Simulation summary

LiScRuTe (No. 216) | r²SCAN | volume of the conventional unit cell (16 atoms): 284.5 Å³ | volume per atom: 17.78 Å³
CsBr3 (No. 166) | r²SCAN | unit cell volume (hexagonal axes, Z = 3): 710.9 Å³
InSb3STe5 (Cm) | r2SCAN+D3(BJ) | unit cell volume (20 atoms): 624.5 Å³ | volume per atom: 31.23 Å³
WZ InAs | MACE-MPA-0 (machine-learned potential) | conventional cell volume: 118.9 Å³ | number of atoms in the cell: 4
C8H12N2O6 (No. 4) | r2SCAN+rVV10 | cell volume V (56 atoms): 484.4 Å³
Be2AsN3 (No. 36) | HSE06 | unit-cell volume (24 atoms): 204.7 Å³
δ-SrSiO3 | HSEsol | cell volume (30 atoms): 415.8 Å³ | volume per atom: 13.86 Å³
Ni2RhInB (No. 123) | r²SCAN | unit cell volume (5 atoms): 62.15 Å³
YRuAl5 (No. 123) | r²SCAN | conventional cell volume: 126.5 Å³ | number of formula units Z: 1
LaFeGe (No. 129) | MACE-MPA-0 (machine-learned potential) | unit-cell volume (Z = 2): 124.3 Å³
antifluorite K2O (No. 225) | rVV10 | unit cell volume (Z = 4): 262.1 Å³
V3Mo (No. 12) | PBEsol | cell volume: 108.1 Å³ | number of formula units Z: 2 | volume per atom: 13.51 Å³
LaCrGe2 (No. 63) | PBEsol | volume of the unit cell: 331.6 Å³ | number of atoms in the cell: 16
TaWCrC (No. 156) | LDA | cell volume V (Z = 4): 200.7 Å³ | volume per atom: 12.54 Å³
BI3 (P63/m) | rev-vdW-DF2 | unit cell volume (8 atoms): 301.8 Å³
Ni5AgAu2In16 (No. 23) | HSE06 | cell volume V: 951.2 Å³ | number of atoms in the cell: 48
SrCaP2 (P-62m) | r²SCAN | volume of the unit cell (12 atoms): 315.1 Å³
BaMg2Sb2 (I4/mmm) | r2SCAN+rVV10 | volume of the conventional unit cell: 305.6 Å³ | number of atoms in the cell: 10
Zr6Ga3C2N (No. 12) | r²SCAN | unit-cell volume: 397.9 Å³ | number of atoms in the cell: 24
Ta3Hf3Sb2 (No. 25) | PBE | unit-cell volume: 160.1 Å³ | number of formula units Z: 1 | volume per atom: 20.01 Å³
BiScHf2O8 (No. 3) | r²SCAN | unit cell volume: 149.3 Å³ | number of formula units Z: 1
MoAu2Cu (P4/mmm) | mBEEF | unit cell volume: 59.75 Å³ | number of formula units Z: 1
AlSeAt (No. 12) | HSE06+D3(BJ) | volume of the conventional unit cell: 372.0 Å³ | number of formula units Z: 4
Nb6AgPd3 (Amm2) | HSE06 | cell volume V (20 atoms): 337.7 Å³